Computed values

| Compound | Space group | Functional | Cell volume V (hexagonal axes, Z = 6) [Å³] |
|---|---|---|---|
| AlGaO3 | R3c | HSE06 | 271.1 |